Calculated properties

According to r2SCAN+U, orthorhombic Mn2V2O7 (space group Fdd2) (remark: not an altermagnet, but too close in energy to one to be ranked) has a current spin polarization along the optimal direction of 0.00 %, a max. AM spin splitting of 0.00 eV and an average altermagnetic (AM) splitting of opposite-spin bands of 0.000 eV.